Calculations on Ir1 P2 Si3 in P1, triclinic with r²SCAN yield a stiffness matrix element C11 of 261 GPa, a stiffness matrix element C12 of 90.8 GPa, a stiffness matrix element C13 of 99.1 GPa, a stiffness matrix element C22 of 312 GPa, a stiffness matrix element C23 of 59.9 GPa and a stiffness matrix element C33 of 218 GPa.

With r²SCAN+rVV10, we obtain for Ga2Te5 (digallium pentatelluride) in C2/m, monoclinic a formation energy of -0.28 eV atom⁻¹.

With r²SCAN+U, we obtain for the (1 1 -1) surface of Mo2 Ni3 O11 Te1 in C2/m, monoclinic (top layer O, then O and O) an O surface-atom displacement along the outward normal, referenced to the slab center of 0.03 angstrom.

Calculations on Rb2Cr2US6 in C2/m with HSE yield a calculated VBM–CBM gap of 1.87 eV.

With r²SCAN, we obtain for CaBe2Ge2-type ThNi2P2 a density of states at the Fermi level with spin-orbit coupling of 0.43 per eV per atom.

With GGA-PBEsol, we obtain for CaLaAgSe3 in P21/m a formation energy of -1.49 eV atom⁻¹.

With GGA-PBEsol, we obtain for V6Al2C in Immm a ρ(300 K) of 56.1 uOhm cm.

With r²SCAN+rVV10 with HSE06 band edges, we obtain for a trigonal PtS2(0001)/hexagonal WS2(0001) junction a valence band discontinuity ΔE_v (positive if higher in the film) of -0.48 eV and a conduction band discontinuity ΔE_c (positive if higher in the film) of -0.78 eV.